First-principles data

alpha-Al2O3, F_O–La_Al by HSE => E_bind for (F_O–La_Al)^•• from F_O^• + La_Al^• (> 0 is attractive) 0.14 eV, E_bind for (F_O–La_Al)^• from F_O^• + La_Al^× (> 0 is attractive) 0.43 eV, E_bind for (F_O–La_Al)′ from F_O′ + La_Al^× (> 0 is attractive) 1.56 eV
amorphous Ti60Zr40 alloy by r²SCAN (remark: a learned potential made the glass; some cells are partly ordered; this method failed its lab check) => total thermal conductivity at 600 K 9.75 W/(m·K)
amorphous Si53Al47 oxide by a learned potential => volumetric mass density 2.468 g/cm^3, number of atoms per unit volume 73.645 atoms/nm³, average cation coordination 4.135
Ti4Si5Ge3 (space group Cm) by HSE => DOS within ~0.4 eV of EF 0.217 states/eV per atom